formula & space group & theory & result \\
\hline
Cu$_{3}$O & P6$_{3}$22 & LDA & unit cell volume 84.90 Å³; number of atoms in the cell 8 \\
Ba$_{3}$Pt$_{4}$Bi$_{4}$ & Immm & r2SCAN+rVV10 & unit cell volume (22 atoms) 633.8 Å³ \\
Sr2RuGa & R3m & PBEsol & unit cell volume (hexagonal axes) 380.7 Å³; number of formula units Z 3 \\
TaSe$_{2}$ & P6$_{3}$/mmc & rev-vdW-DF2 & unit cell volume 145.6 Å³; number of atoms in the cell 6 \\
MgAl$_{2}$O$_{4}$ spinel & Fd$\bar{3}$m & PBEsol & unit cell volume 532.5 Å³; number of atoms in the cell 56 \\
LiCuBi$_{2}$Se$_{4}$ & P2/m & r2SCAN & unit cell volume 185.4 Å³; number of atoms in the cell 8; volume per atom 23.18 Å³ \\
Na$_{5}$Cd$_{12}$In$_{12}$ & P$\bar{6}$m2 & r2SCAN & unit cell volume 784.2 Å³; number of atoms in the cell 29 \\
YNiBO$_{4}$ & Pnma & r2SCAN+U & unit cell volume (Z = 4) 272.4 Å³ \\
CrRh6Al & P4/mmm & r2SCAN & unit cell volume (Z = 1) 108.5 Å³ \\
bcc V & - & MACE-MPA-0 (machine-learned potential) & unit cell volume 26.45 Å³; number of atoms in the cell 2 \\
S & Pm$\bar{3}$m & r2SCAN & unit cell volume 16.96 Å³; number of atoms in the cell 1 \\
YAl$_{2}$B$_{5}$N$_{8}$ & P3m1 & r2SCAN+D3(BJ) & unit cell volume 175.9 Å³; number of formula units Z 1 \\
PtCu$_{5}$ & Cmmm & PBEsol & unit cell volume (12 atoms) 143.4 Å³; volume per atom 11.95 Å³ \\
YBi$_{2}$O$_{2}$Cl$_{5}$ & Cmcm & HSE06+D3 & unit cell volume 877.6 Å³; number of atoms in the cell 40 \\
AuAl & P4/nmm & PBEsol & unit cell volume (4 atoms) 66.01 Å³ \\
ScTi$_{2}$PtN & I4/mcm & SevenNet-0 (machine-learned potential) & unit cell volume (Z = 4) 298.0 Å³ \\